DFT results

Calculations on the Mg-Ni-Au compound Mg₅NiAu₆ [Immm] with r²SCAN yield a states at Fermi level with spin-orbit coupling of 0.35 per eV per atom.

Calculations on mercury cadmium selenide (HgCd₄Se₅) [R3m] with r2SCAN+rVV10 yield a calculated band gap of 0.48 eV.

With r2SCAN+rVV10, we obtain for C₁₆H₁₀N₄ [P1̄] an electron density of states mass of 2.5 m_e, an effective density of conduction states at 300 K of 1e+20 per cm³, a distance to the next conduction band of 0.88 eV, a hole mass of 4.1 m_e, a hole density of states mass of 5.5 m_e and an effective density of valence states at 300 K of 3.2e+20 per cm³.

Calculations on the Cu-Zn-Al compound Cu₆Zn₂Al [C2/m] with r²SCAN yield a resistivity times mean free path along worst axis of 9.30 ×10⁻¹⁶ Ω m².

Calculations on RbIn2Sn2Br7 [Imm2] with r2SCAN+rVV10 yield an electron density of states mass of 1.2 m_e, an effective density of conduction states at 300 K of 3.1e+19 per cm³, a distance to the next conduction band of 0.04 eV, a hole mass of 0.46 m_e, a hole density of states mass of 1.7 m_e and an effective density of valence states at 300 K of 5.8e+19 per cm³.

Calculations on the Ir-Pt-Zn compound IrPtZn₂ [P4/mmm] with r²SCAN yield a resistivity times mean free path along worst axis of 14.8 ×10⁻¹⁶ Ω m².

Calculations on the Hf-Sc pair (Hf_Zr–Sc_Zr) in monoclinic ZrO₂ [P2₁/c] with HSE yield a binding energy (positive if they attract) (Hf_Zr(0) + Sc_Zr(0) → Hf_Zr–Sc_Zr(0)) of 0.00 eV and a binding energy (positive if they attract) (Hf_Zr(0) + Sc_Zr(-1) → Hf_Zr–Sc_Zr(-1)) of 0.01 eV.

With HSE06 + spin-orbit coupling, we obtain for the junction between InₓGa₁₋ₓAs (x = 0.4375) and CdS grown on InP(110) a hole barrier from the first layer into the second of 1.413 eV, a calculated first layer's gap of 0.601 eV and a calculated second layer's gap of 2.087 eV.

With HSE, we obtain for Al(H2PO4)3 [R3c] a calculated band gap of 7.58 eV.

With HSE06 + spin-orbit coupling, we obtain for holes in LaHO [P4/nmm] a Seebeck coefficient at 600 K (doping 1e+18 per cm³) of 571 μV/K, a Seebeck coefficient at 600 K (doping 1e+19 per cm³) of 374 μV/K and a Seebeck coefficient at 600 K (doping 1e+20 per cm³) of 187 μV/K.

With HSE06 + spin-orbit coupling, we obtain for holes in BaYCuTeSe₂ [Cmcm] a Seebeck coefficient at 300 K (doping 1e+18 per cm³) of 413 μV/K, a Seebeck coefficient at 300 K (doping 1e+19 per cm³) of 224 μV/K, a Seebeck coefficient at 300 K (doping 1e+20 per cm³) of 85 μV/K and a Seebeck coefficient at 300 K (doping 1e+21 per cm³) of 26 μV/K.

With r²SCAN, we obtain for the Ti-Pt-Ag compound Ti₂Pt₂Ag [P4/mbm] a resistivity times mean free path along worst axis of 20.1 ×10⁻¹⁶ Ω m² and a spin polarisation of current of 11 %.

With r2SCAN with HSE06 band edges, we obtain for a Ta-on-Li antisite (Ta_Li) in lithium tantalum oxide (LiTaO₃) [Pnma] (remark: further charges may be stable) a unpaired electrons (charge +4) of 0.00, a unpaired electrons (charge +3) of 1 and a unpaired electrons (charge +2) of 0.00.

With r2SCAN + spin-orbit coupling, we obtain for AlSiSe [R-3m] a undoped Seebeck coefficient with scattering by density of states (900 K) of 262 μV/K.

With r²SCAN, we obtain for the (100) face of Ir-Pt compound Ir₄Pt₅ [I4/mmm] (8.2-Å-thick slab) a surface energy of 2.31 J/m².

Calculations on the Sc-Rh-Ga compound ScRhGa₂ [Cmcm] with r²SCAN yield a shear modulus of 31.9 GPa, a Young's modulus of 88.3 GPa, a Poisson ratio of 0.38, a density of 7.22 g/cm³, a hydrostatic bulk modulus of 123 GPa and a universal anisotropy index of 5.9.

Calculations on the Sc-V-Pd compound ScVPd₆ [P4/mmm] with r²SCAN (remark: metallic, and in good metals electrons carry most of the heat) yield a bulk over shear modulus of 2.27, a longitudinal sound speed of 5.18 km/s, a transverse sound speed of 2.73 km/s, a mean sound speed of 3.05 km/s, a Debye temperature of 368 K and a minimum lattice thermal conductivity of 0.97 W/(m K).

Calculations on Mg₄InGaP₂N₈ [Pm] with MACE-MPA-0 (machine-learned potential) yield a shear modulus (Hill average) of 76.81 GPa, a Young's modulus (Hill average) of 195.1 GPa, a Poisson's ratio (Hill average) of 0.270, a longitudinal speed of sound in a polycrystal of 7.764 km/s, a transverse speed of sound in a polycrystal of 4.360 km/s and an elastic Debye temperature of 636.2 K.

Calculations on Cd₂Be₂S₃Se [R3m] (-1% uniaxial deformation along [11̄00]) with r²SCAN yield an energy relative to the unstrained cell of 0.448 meV/atom and a uniaxial stress, positive in tension of -0.707 GPa.

Calculations on NH₄BC₄N₄ [I4₁/a] with r2SCAN+rVV10 yield an electrons per atom (filled shells, N 2p) of 3.7 and a band centre from the valence band top (filled shells, N 2p) of -1.76 eV.

With r²SCAN, we obtain for Am₃Si₂B₆O₁₆ [P1̄] a sizes of spin moments (with spin-orbit coupling, Am) of 6.19 μB and a net spin moment (with spin-orbit coupling) of 20.60 μB per formula unit.

With r²SCAN, we obtain for iridium-193 Mössbauer spectra of lead iridium oxide (PbIr₂O₆) [P3̄1m] an isomer shift against Ir metal (Ir) of -0.25 mm/s.

Calculations on strontium gallium germanide (SrGa₂Ge₂) [P3̄m1] with r²SCAN yield an electrons per atom (filled shells, Ga 4s) of 1.1, a band centre from the Fermi level (filled shells, Ga 4s) of -6.96 eV, an electrons per atom (filled shells, Ga 4p) of 1.9, a band centre from the Fermi level (filled shells, Ga 4p) of -4.35 eV, an electrons per atom (filled shells, Ge 4s) of 1.4 and a band centre from the Fermi level (filled shells, Ge 4s) of -8.58 eV.

With HSE, we obtain for a Lu-on-Hf substitution (Lu_Hf) in melt-quenched amorphous Hf₃₃.₃₃O₆₆.₆₇ (⟨…⟩ over sites) (remark: this method failed its lab check; a learned potential made the glass) a transition level above valence band (0/-1) of 0.92 eV and a transition level below conduction band (0/-1) of 4.69 eV.